Within N12, In2Ga2PSb3 (#115) is found to have a conventional cell volume of 232.8 Å³, a number of formula units Z of 1 and a volume per atom of 29.10 Å³. double perovskite Ba2NiMoO6 was studied in r²SCAN+rVV10, where its unit cell volume equals 515.6 Å³, its number of formula units Z equals 4 and its volume per atom equals 12.89 Å³. BaVN3 (Cmcm) was studied in GGA-PBEsol, where its unit-cell volume equals 304.9 Å³, its number of atoms in the cell equals 20 and its volume per atom equals 15.24 Å³. Within r²SCAN, ScZrN (#109) is found to have a cell volume V of 194.0 Å³ and a number of atoms in the cell of 12. Ag4HfTe4 (#121) was studied in r²SCAN+rVV10, where its volume of the unit cell equals 533.5 Å³ and its number of formula units Z equals 2. Within GGA-PBEsol, GaAlO2 (R-3m) is found to have a cell volume V (hexagonal axes) of 124.3 Å³ and a number of atoms in the cell of 12. Within MACE-MPA-0 (machine-learned potential), silicon carbide (SiC) (#156) (remark: doubtful: it relaxed to a cell whose proportions differ from the given one's by over 8%) is found to have a volume of the unit cell (Z = 3) of 62.02 Å³ and a volume per atom of 10.34 Å³. KTaF6 (Fm-3m) was studied in GGA-PBEsol, where its unit cell volume (Z = 4) equals 754.6 Å³. BaZnO2 (Pna21) was studied in r²SCAN, where its cell volume (16 atoms) equals 272.8 Å³. Pb2SeTe (#166) was studied in GGA-PBE, where its unit-cell volume (hexagonal axes, 12 atoms) equals 389.3 Å³. Within GFN1-xTB (tight binding), W4S5Se3 (#156) is found to have a unit-cell volume (12 atoms) of 211.5 Å³. SnZnHg2S4 (#111) was studied in r²SCAN, where its cell volume V equals 207.1 Å³ and its number of atoms in the cell equals 8. diiron boride (Fe2B) (#140) was studied in GGA-PBEsol, where its volume of the conventional unit cell equals 103.4 Å³ and its number of atoms in the cell equals 12. GdLuS3 (#62) was studied in r²SCAN, where its unit cell volume (20 atoms) equals 460.4 Å³ and its volume per atom equals 23.02 Å³. Zn6S5Te (#146) was studied in PET-OMat-S (machine-learned potential), where its unit-cell volume (hexagonal axes, 36 atoms) equals 778.3 Å³. Within GGA-PBEsol, Bi2RuTiO6 (P4/mmm) is found to have a cell volume of 120.2 Å³ and a number of atoms in the cell of 10. Within r²SCAN+rVV10, PdPtBi4 (#123) is found to have a unit cell volume of 155.3 Å³ and a number of atoms in the cell of 6. Within r²SCAN, Ba3O(O2)2 (#107) is found to have a unit cell volume of 292.8 Å³ and a number of atoms in the cell of 16. CrB-type YGe (#63) was studied in PBEsol+D3(BJ), where its unit cell volume (8 atoms) equals 170.0 Å³ and its volume per atom equals 21.26 Å³. Within vdW-DF2, carbon dioxide (CO2) (#60) is found to have a cell volume V of 176.9 Å³, a number of atoms in the cell of 12 and a volume per atom of 14.75 Å³. Within r²SCAN, Ta4CoGe (#124) is found to have a cell volume V (12 atoms) of 193.8 Å³. NiCu3Al6 (P3m1) was studied in r²SCAN, where its unit cell volume equals 142.4 Å³, its number of formula units Z equals 1 and its volume per atom equals 14.24 Å³. BaCu3In (#107) was studied in vdW-DF3-opt2, where its unit cell volume equals 210.5 Å³ and its number of formula units Z equals 2. Mo3N (P-6m2) was studied in HSE06, where its unit cell volume (4 atoms) equals 51.50 Å³.